Simulation summary

[PET-OMat-S (machine-learned potential)] ordered Mg0.5Hg0.25Zn0.25S [R3m, no. 160], ordering with R3m symmetry, 30% of pairs unlike: volume = 23.3 Å³ per atom
[DFT (r2SCAN)] ZrNb2Mo [Immm]: volume = 18.4 Å³ per atom
[DFT (r2SCAN)] CsNaCdS2 [P3m1]: energy of formation = -1.13 eV per atom
[DFT (LDA)] Mg3Sc2Ru [P4/mmm]: density of states within about 0.2 eV of the Fermi level = 0.451 states/eV per atom
[r2SCAN+U] Cs3Rb2PuO6 [C2/m]: net moment = 0.08 μB per atom
[DFT (r2SCAN)] (1 1 0)-oriented CsCl-type CoFe surface, terminated by CoFe over CoFe: moment within spheres of topmost atoms (Fe) = 3.14 μB, moment within spheres of topmost atoms (Co) = 1.94 μB
[r2SCAN+rVV10] C24H24N10O8Zn [P-1, no. 2]: mean Bader charge (Zn) = 1.39 e, mean Bader charge (C) = 0.29 e, mean Bader charge (O) = -0.75 e, mean Bader charge (N) = -0.68 e, mean Bader charge (H) = 0.19 e
[DFT (r2SCAN)] AsLaNi [I4_1md, no. 109]: lattice constant a = 4.145 Å, lattice constant c = 14.35 Å, density = 7.344 g/cm³, mean distance to the nearest neighbour = 2.629 Å
[PET-OMat-S+D3(BJ) (machine-learned potential)] ClCuSe2 [P2_1/c, no. 14], free-standing 2D crystal, 3-layer: cleavage energy = 0.39 J/m²
[DFT (r2SCAN)] FeSn2 (iron distannide) [Fmmm, no. 69]: density of states within about 0.4 eV of the Fermi level = 0.395 states/eV per atom, largest spin moment on one atom = 2.523 μB [experimental value: FeSn2 (tetragonal, I4/mcm): ordered moment 1.6 μB (for Fe, neutron diffraction)]
[r2SCAN+rVV10 with HSE06 band edges] BiITe on Cu2WS4: electron barrier from the lower sheet into the upper = -0.788 eV
[DFT (r2SCAN)] NiSbY [P6_3/mmc, no. 194], Sb-121 Moessbauer spectrometry: isomer shift against InSb (Sb) = 2.60 mm/s, quadrupole coupling (Sb) = -0.42 mm/s, field gradient Vzz (Sb) = 0.97 ×10²¹ V/m², field gradient's asymmetry (Sb) = 0.00
[DFT (r2SCAN)] Si(110) with an Y3Si5 overlayer, with interfacial Sc: interface energy = 0.34 J/m²
[r2SCAN+rVV10] Hg2PaBr4 [C2/m]: net moment = 0.00 μB per atom
[RPA+ on HSE06's orbitals] corundum alumina, Cu diffusing interstitially, 1+ charge state (remark: this method missed its lab check): migration barrier (within the (0 0 1) plane) = 1.99 eV
[r2SCAN+rVV10 with HSE06 band edges] Pm-3m CsPbCl3(100) on F-43m ZnTe(110): valence offset (film less substrate) = -0.45 eV
[hybrid DFT (HSE06)] F8NiSb2 [C2/c, no. 15]: sizes of the largest moments within atomic spheres (Ni) = 1.76 μB
[r2SCAN+U and HSE06] FeO6SbSn [P4_2nm, no. 102]: static permittivity = 13.4
[r2SCAN+SOC] AlBMo MAB phase [Cmcm, no. 63] (remark: The undoped crystal's own electrons and holes change the coefficient by 10 μV/K or more up to 10²¹ per cm³ at 300 K, up to 10²¹ at 600 K and up to 10²¹ at 900 K, and the second set's often at heavier doping and lower temperature too. Those values, of which some even have their sign reversed, hang on the overlap, and on giving electrons and holes the same relaxation time. r2SCAN can close a real gap. HSE06 gives these bands no gap): undoped conductivity over relaxation time (a, 300 K) = 330 ×10¹⁸ per Ω m s, undoped conductivity over relaxation time (a, 600 K) = 320 ×10¹⁸ per Ω m s, undoped conductivity over relaxation time (a, 900 K) = 330 ×10¹⁸ per Ω m s, undoped conductivity over relaxation time (b, 300 K) = 60 ×10¹⁸ per Ω m s, undoped conductivity over relaxation time (b, 600 K) = 61 ×10¹⁸ per Ω m s, undoped conductivity over relaxation time (b, 900 K) = 64 ×10¹⁸ per Ω m s
[hybrid DFT (HSE06)] Al4As4InN [R3m, no. 160], cell parameters taken from InGa4NAs4: theoretical band gap = 0.47 eV
[DFT (r2SCAN)] ZnIn2SnO6 [Ibca], (111) surface: surface energy = 1.01 J/m²
[r2SCAN+rVV10] ordered Cs1.75K0.25TlMnBr3Cl3 [Cm, no. 8]: volume = 32.0 Å³ per atom
[DFT (r2SCAN)] Fe6CoRu [R-3m]: interband ε2 (3 eV) = 17, interband ε2 (5 eV) = 6.8
[r2SCAN+rVV10 with HSE06 band edges] Al2BiSb [I-42d, no. 122], Fe-on-Al substitution (Fe_Al), Δμ at the growth limit of lowest defect ΔHf: formation energy with Fermi level in mid gap = 2.55 eV